Calculated properties

At the r²SCAN+rVV10 with HSE06 band edges level, Br on Te's site in BaCaTe4 (space group P4/nbm) (in the growth that favours it most) shows a formation energy with Fermi level at valence band top (charge +1) of 1.49 eV, a formation energy with Fermi level at valence band top (charge 0) of 1.29 eV and a formation energy with Fermi level at valence band top (charge -1) of 1.32 eV.
At the r²SCAN with HSE06 band edges level, a S atom occupying a N lattice site in YSc₂N₃ (space group No. 164) (1b lattice site, (x, y, z) = (0, 0, 0.5), growth limit where this defect forms most easily) shows a formation energy with Fermi level at valence band top (charge +1) of 0.06 eV and a formation energy with Fermi level at valence band top (charge 0) of 0.97 eV.